Calculated properties

r2SCAN predicts that BeAlB [P-6m2, No. 187] has a magnetic moment of 0.00 μB per atom.